Computed values

Compound, Space group, Functional, Effective mass of electrons in the (001) plane [m0], Effective electron mass in the c direction [m0]
RbAgSe, #194, r2SCAN+rVV10, 0.080, 0.39